{"formula": "TaZr2TiN4", "sg": "No. 25", "xc": "r2SCAN meta-GGA", "unit-cell volume [Å³]": 88.14, "number of atoms in the cell": 8, "volume per atom [Å³]": 11.02}
{"formula": "W2Al2S7O", "sg": "No. 44", "xc": "HSE06 hybrid DFT", "volume of the conventional unit cell [Å³]": 448.6, "number of formula units Z": 2}
{"formula": "ZnSnP2", "sg": "No. 39", "xc": "DFT (PBEsol)", "unit cell volume (32 atoms) [Å³]": 715.2, "volume per atom [Å³]": 22.35}
{"formula": "Pt5PdCo6", "sg": "No. 71", "xc": "DFT (PBEsol)", "unit cell volume (Z = 2) [Å³]": 309.7, "volume per atom [Å³]": 12.91}